DFT results

At the r2SCAN+rVV10 level, Sr₁₀As₄O₃ (I4/mmm) shows a bare intraband plasma frequency ħω_p of 2.44 eV, an unscreened plasma energy (minimum over polarisation directions) of 1.31 eV, a lowest plasmon energy ħω_pl of 1.60 eV, an above-plasmon transparency window width of 0.94 eV, a solar energy absorption of an opaque layer of 66 % and a visible light transmittance of a 10 nm film of 90 %.
At the r2SCAN level, χ-phase Sc₅Re₂₄ shows a bare intraband plasma frequency ħω_p of 1.66 eV, a solar energy absorption of an opaque layer of 40 %, a visible light transmittance of a 10 nm film of 12 % and an average interband contribution to Im(ε) in the 800–2500 nm range of 48.
According to r2SCAN, Pt₂Cu₂Au₃ (P1̄) has a bare intraband plasma frequency ħω_p of 5.65 eV, an unscreened plasma energy (minimum over polarisation directions) of 5.28 eV, a lowest plasmon energy ħω_pl of 23.86 eV, a −Re(ε)/Im(ε) at a wavelength of 633 nm of 0.48, a solar energy absorption of an opaque layer of 34 % and a visible light transmittance of a 10 nm film of 26 %.
At the r2SCAN level, La2PdGe (Amm2) shows a bare intraband plasma frequency ħω_p of 1.83 eV, an unscreened plasma energy (minimum over polarisation directions) of 1.04 eV, a lowest plasmon energy ħω_pl of 12.64 eV, a solar energy absorption of an opaque layer of 48 %, a visible light transmittance of a 10 nm film of 32 % and a spectral width of the hyperbolic regime of 0.00 eV.